DFT results

With PBEsol, we obtain for triclinic CdHgC4N4SeS3 in P1 a compression modulus of 4 GPa.
With r2SCAN+rVV10, we obtain for monoclinic CuPO4 in Cc an effective mass mn* for electrons 6° away from the a axis of 0.97 m_0, an electron effective mass me* at 6° from the (001) normal of 6.5 m_0 and an electron effective mass me* along the b direction of 32 m_0.